crystal & symmetry & method & remark & result \\
\hline
LaMnSb$_2$ & #129 & r2SCAN+rVV10 & - & total spin moment 0.00 μB/formula unit \\
Ba$_2$LaFeO$_6$ & #225 & PBEsol+SOC & not the ground state & total magnetic moment per formula unit 3.00 μB \\
Nb$_2$MoC$_3$ & #164 & r2SCAN & - & net moment 0.00 μB per formula unit \\
CoPt2RuSi4 & Pm & LDA & - & magnetic moment per formula unit 0.00 μB \\
double perovskite Ca$_2$ScOsO$_6$ & - & r2SCAN+D3(BJ)-ATM & not the ground state & magnetic moment per formula unit 3.0 μB \\
Li$_3$CrO$_4$ & #31 & r2SCAN+U & - & total spin moment 1.00 μB/formula unit \\
VTe & #63 & LDA & - & total magnetic moment 0.00 μB/formula unit \\
CrMnAs$_2$ & #51 & r2SCAN & - & magnetic moment 6.87 μB per formula unit \\